* AuSn2Te (R3m, No. 160): r²SCAN+rVV10 energy above hull 107 meV/atom, cohesive energy 3.42 eV/atom, states at Fermi level 0.38 per eV per atom, unenhanced Sommerfeld coefficient 3.60 mJ/(mol K²), density 8.88 g/cm³, formation energy with spin-orbit coupling -0.099 eV/atom
* Zr5Al11 (P4mm): DFT (r2SCAN) energy above hull 81 meV/atom, cohesive energy 4.75 eV/atom, states at Fermi level 0.32 per eV per atom, unenhanced Sommerfeld coefficient 12.0 mJ/(mol K²), density 4.41 g/cm³